According to HSE, RbGaTe2 (space group I4/mcm) has a calculated direct gap E_g^dir of 1.87 eV. At the HSE level, LuAgMgTe3 (space group R3m) shows a calculated direct gap E_g^dir of 2.35 eV. At the HSE level, CsAgHfSe3 (space group P21/m) shows a calculated direct gap E_g^dir of 1.44 eV, a calculated energy gap including spin-orbit interaction of 1.35 eV and a calculated min. direct gap (incl. SOC) of 1.41 eV. At the HSE level, CoAs2O6 (space group P-31m) shows a calculated direct gap E_g^dir of 4.10 eV. At the HSE06+D3 level, Y2Cd2(OH)6Cl3F (space group P21/m) shows a calculated direct gap E_g^dir of 4.19 eV and a D_calc of 4.18 g/cc. According to HSE, K2AgCuF6 (space group Fm-3m) has a calculated direct gap E_g^dir of 1.22 eV. At the r²SCAN+rVV10 level, Rb3La3ZrTe8 (space group R-3m) shows a calculated direct gap E_g^dir of 1.35 eV and a calculated energy gap including spin-orbit interaction of 1.08 eV. At the HSE level, Rb2Pb2S3 (space group C2/c) shows a calculated direct gap E_g^dir of 2.67 eV, a calculated energy gap including spin-orbit interaction of 2.26 eV and a calculated min. direct gap (incl. SOC) of 2.58 eV.